CaZrV2O7 (C2, No. 5)
functional: HSE06
magnitude of the largest V magnetic moment within atomic spheres: 0.75 μ_B

Au2AgZn (P4/mmm, No. 123)
functional: PBEsol
bulk modulus B: 144 GPa

SrSn3S4 (Pm, No. 6), F-for-S substitution (F_S), at (0.92, 0, 0.74) on Wyckoff site 1a, growth optimized to form this defect
functional: r2SCAN+rVV10 with HSE06 band edges
formation energy at the VBM for charge state +1: 0.89 eV
formation energy at the VBM for charge state -1: 2.49 eV

CsTl5Bi2 (Immm)
functional: r2SCAN+rVV10
CIELAB lightness L*: 78
CIELAB a* (+ red, − green): 1
CIELAB yellow-blue coordinate b*: -6
C*: 6

Y3ScRh4 (P4/mmm)
functional: r²SCAN
Y 4d contribution to N(E_F) in states per eV per Y atom: 0.26
Sc 3d contribution to N(E_F) in states per eV per Sc atom: 0.25
Rh 4d contribution to N(E_F) in states per eV per Rh atom: 0.35

La2LuNbO7 (Ama2, No. 40)
functional: PBEsol
remark: doubtful
average electron effective mass: 1.95 m0

Ca4Ti3O10 (Pbca, No. 61)
functional: r²SCAN
phonon free energy at 50 K: 63 meV atom⁻¹
phonon free energy at 100 K: 62 meV atom⁻¹
phonon free energy at 200 K: 54 meV atom⁻¹
phonon free energy at 298 K: 38 meV atom⁻¹
phonon free energy at 600 K: -48 meV atom⁻¹
phonon free energy at 1000 K: -217 meV atom⁻¹

YBiNi2O6 (R3, No. 146)
functional: r2SCAN+U
absolute value of the spin moment μ_S at the Ni site (SOC included): 1.67 μ_B

Zr2NiIr3Si4 (P-4m2, No. 115)
functional: r²SCAN
(ρλ)_max (worst transport axis): 22.3 ×10⁻¹⁶ Ω m²

Hf2Ta2Ru (I4/mmm)
functional: r²SCAN
shear modulus of elasticity: 71.4 GPa
Young's modulus: 188 GPa
Poisson ratio: 0.32
density ρ: 14.9 g/cm^3
K: 171 GPa
A_U: 0.03

InTe (R-3m, No. 166), holes
functional: r2SCAN + SOC
remark: The undoped crystal's own electrons and holes change the coefficient by 10 μV/K or more up to 10¹⁸ per cm³ at 600 K and up to 10¹⁹ at 900 K, and the second set's often at heavier doping and lower temperature too. Those values hang on the gap, and on giving electrons and holes the same relaxation time. r2SCAN usually makes a gap too narrow. HSE06 gives these bands a gap of 0.84 eV
thermopower at 900 K for a doping level of 1e+18 cm⁻³: 78 μV K⁻¹
thermopower at 900 K for a doping level of 1e+19 cm⁻³: 296 μV K⁻¹
thermopower at 900 K for a doping level of 1e+20 cm⁻³: 147 μV K⁻¹

Li5MgHf18N24 (Cmmm, No. 65)
functional: r²SCAN
smallest principal value of ħω_p: 3.62 eV
median-to-maximum ratio of the plasma frequencies along the three principal axes: 0.97
fraction of incident solar radiation absorbed by a flat surface: 45 %
daylight transmittance at a film thickness of 10 nm: 89 %
localised surface plasmon Q factor (−ε_1/ε_2) for 633 nm light: 0.00
633 nm reflectivity: 44 %

rhodium(111)–single-layer indium monoselenide interface
functional: r2SCAN+rVV10
unrelaxed interfacial cleavage energy: 1.203 J/m²
interlayer distance: 2.259 Å
contact work function: 5.244 eV
VL shift on addition of the two-dimensional layer: -0.623 eV

ZrTi2Ta (P4/mmm, No. 123)
functional: r²SCAN
imaginary dielectric function ε_2 (interband only) at 0.5 eV: 72
imaginary dielectric function ε_2 (interband only) at 0.75 eV: 49
imaginary dielectric function ε_2 (interband only) at 1 eV: 57
imaginary dielectric function ε_2 (interband only) at 1.25 eV: 36
imaginary dielectric function ε_2 (interband only) at 1.5 eV: 26
imaginary dielectric function ε_2 (interband only) at 2 eV: 13

Rb2MgBr4 (I4/mmm, No. 139)
functional: r2SCAN+rVV10
cell volume per atom: 33.4 Å³ per atom

Zr2AlSi (P21/m, No. 11)
functional: r²SCAN
real part of the dielectric constant at a wavelength of 633 nm: 4.8
Im(ε) at 633 nm: 18

MgSn2O3 (C2/m, No. 12), -3% equibiaxial strain in (001), other strain components zero
functional: HSE06+D3
average electron effective mass: 0.60 m0

Cu2ZnSiS4 (Pmn21, No. 31), vacant Si site (Va_Si)
functional: HSE06
remark: further charges may be stable
(-2/-3) charge transition level above the VBM: 1.77 eV
(-2/-3) charge transition level below the CBM: 0.89 eV
(-3/-4) charge transition level above the VBM: 2.26 eV
(-3/-4) charge transition level below the CBM: 0.41 eV

RbAuH4 (C2/c, No. 15)
functional: r²SCAN
r.m.s. amplitude of vibration of hydrogen parallel to the a axis at 298 K: 0.229 Å
rms vibrational amplitude of H in the b direction at 298 K: 0.259 Å
square root of the c-axis mean-square displacement (MSD) of H at 298 K: 0.311 Å

BeCdAs4 (F222, No. 22), (010) surface plane
functional: r2SCAN+rVV10
remark: may be polar
surface energy: 0.83 J/m²

La2GeRuO8 (C2, No. 5)
functional: r²SCAN
net magnetization: 0.00 μB/atom

CsBiSnI6 (P312, No. 149)
functional: r2SCAN+rVV10
VB1–VB2 splitting: 0.69 eV

TlTaOCl4 (C2, No. 5)
functional: r2SCAN+rVV10
cell volume per atom: 23.6 Å³ per atom

Y4N2STe2 (C2/m, No. 12), +1.6% [001] uniaxial strain, lateral dimensions fixed
functional: HSE06
nearest-neighbor distance averaged over all atoms: 2.438 Å
min. Y–1NN distance: 2.138 Å
distance from Y to its farthest first-shell neighbor: 2.340 Å

Ba3AgN (P63/mmc, No. 194)
functional: r2SCAN+rVV10
⟨V_Bader⟩(Ba): 32.1 Å^3
⟨V_Bader⟩(Ag): 53.9 Å^3
⟨V_Bader⟩(N): 17.1 Å^3

CuCoCrF6 (P-31c)
functional: r2SCAN+U and HSE06
high-frequency dielectric constant: 2.83
ionic dielectric constant: 3.98
n: 1.68
double refraction: 0.056
reflectivity below the band gap: 0.065
optical polarizability: 9.68 Å³ per formula unit

Tl3Pm2ErTe6 (C2/m, No. 12)
functional: r2SCAN+rVV10
hole effective mass m_h* normal to the (001) plane: 0.17 m0
effective hole mass parallel to b: 0.26 m0
hole effective mass along [100]: 0.26 m0

In2Sb4Se9 (P-3c1, No. 165)
functional: HSE06+D3
ΔH_f: -0.28 eV atom⁻¹

Na4Li3Ba8AgTe8F8 (P-42m)
functional: r2SCAN+rVV10
ΔH_f: -2.52 eV atom⁻¹

Sr2Ga2SiO7 (P21)
functional: r²SCAN
Pugh's ratio B/G: 2.06
longitudinal sound velocity: 6.04 km s⁻¹
S-wave velocity V_S: 3.28 km s⁻¹
average sound speed v_avg: 3.66 km s⁻¹
θ_Debye: 451 K
minimum lattice contribution to the thermal conductivity: 1.2 W m⁻¹ K⁻¹

ordered Sn0.625Ge0.375O (Pmm2, No. 25), 2D slab, 1L
functional: rev-vdW-DF2
surface ionisation energy: 4.94 eV

CaAg2GeSi (I4mm)
functional: OFR2
density of states within about 0.2 eV of the Fermi energy: 0.288 states/eV per atom